First-principles data

Calculations on Bi2Ga5AsSb2 (space group I-4m2) with revTPSS yield a volume of the conventional unit cell of 574.9 Å³ and a number of formula units Z of 2.

Calculations on Sc2CO (space group R-3m) with r2SCAN yield a volume of the conventional unit cell (hexagonal axes, 12 atoms) of 144.6 Å³.